Formula & Space group & Case & Functional & Remark & Result \\
\hline
Ba$_2$HfSe$_2$S$_2$ & I4/mmm, no. 139 & - & r2SCAN+rVV10 & - & rms displacement along one axis at 298 K (Ba) 0.109 Å; rms displacement along one axis at 298 K (Hf) 0.083 Å; rms displacement along one axis at 298 K (Se) 0.112 Å; rms displacement along one axis at 298 K (S) 0.108 Å \\
Al8Fe4Er & #139 & - & r2SCAN & metallic, and in good metals electrons carry most of the heat & bulk over shear modulus 1.34; longitudinal sound speed 6.72 km/s; transverse sound speed 4.11 km/s; mean sound speed 4.53 km/s; Debye temperature 554 K; minimum lattice thermal conductivity 1.4 W/(m K) \\
SrGaSn2 & C2/c & - & r2SCAN & elastically unstable & elastic constant (C44) -9.0 GPa; elastic constant (C55) 11.7 GPa; elastic constant (C66) 17.0 GPa; elastic constant (C15) 1.6 GPa; elastic constant (C25) -0.1 GPa; elastic constant (C35) -0.3 GPa \\
Fe(SO$_4$)$_2$ & C2/m, no. 12 & - & r2SCAN+U+rVV10 & - & nearest neighbours (S–O) 1.42 Å; nearest neighbours (Fe–O) 1.92 Å \\
CdGa$_2$Te$_4$ & P-42m, no. 111 & - & PBEsol & doubtful & static dielectric constant 13.7 \\
(10-10)-oriented ZrNb$_2$N$_2$ surface & P6$_3$/mmc, no. 194 & - & PBEsol & - & work function 3.70 eV \\
Ag3Li4RbF12 & #204 & - & r2SCAN & - & interband ε2 (3 eV) 0.86; interband ε2 (5 eV) 0.51 \\
In0.1875Al0.125Ga0.6875As/GaAs0.625Sb0.375 on GaAs(001) & - & - & HSE06 + SOC & - & electron barrier from the first layer into the second 0.164 eV; hole barrier from the first layer into the second -0.535 eV; computed first layer's gap 1.23 eV; computed second layer's gap 0.859 eV \\
AgNi & P4/mmm & - & PBEsol+DMFT & - & largest lasting moment of a d shell in the paramagnet 0.437 μB; largest instantaneous moment of a d shell 0.997 μB; mass enhancement of the quasiparticles 2.998 \\
(001)-oriented Sn$_4$S$_5$ surface & I4/m, no. 87 & 11.1 Å thick film & HSE06 & - & density of states within about 0.2 eV of the Fermi level 0.367 states/eV per atom \\
ScNbRuIn & P4mm, no. 99 & +0.8% strain applied along the [100] axis & LAK & - & density of states within about 0.2 eV of the Fermi level 0.722 states/eV per atom; mean Fermi velocity 2.611 10⁵ m/s \\
CaHAt & P4/nmm, no. 129 & - & r2SCAN+rVV10 & - & electron mass (in the ab plane) 0.55 m_e; electron mass (along c) 0.42 m_e \\
β-TeO$_2$ & - & - & r2SCAN + SOC & - & valence spin splitting 0.00 meV; valence spin splitting coefficient α 0.00 eV Å; conduction spin splitting 0.00 meV; conduction spin splitting coefficient α 0.00 eV Å \\
MgZnO$_2$ & P-4m2, no. 115 & - & r2SCAN & - & mean lattice thermal conductivity at 300 K 44.85 W/(m K); lattice thermal conductivity across the c axis at 300 K 49.34 W/(m K); lattice thermal conductivity along the c axis at 300 K 35.88 W/(m K); mean lattice thermal conductivity at 300 K with a single isotope of each element 49.05 W/(m K) \\
Ca$_3$PdN & Pm-3m, no. 221 & - & r2SCAN & metallic, and in good metals electrons carry most of the heat & bulk over shear modulus 1.80; longitudinal sound speed 5.34 km/s; transverse sound speed 3.02 km/s; mean sound speed 3.36 km/s; Debye temperature 358 K; minimum lattice thermal conductivity 0.81 W/(m K) \\
Ta$_4$Os$_2$NiPdSn$_4$ & I-4, no. 82 & +3% (001) biaxial strain & r2SCAN+rVV10 & doubtful & mean electron effective mass 0.83 electron masses \\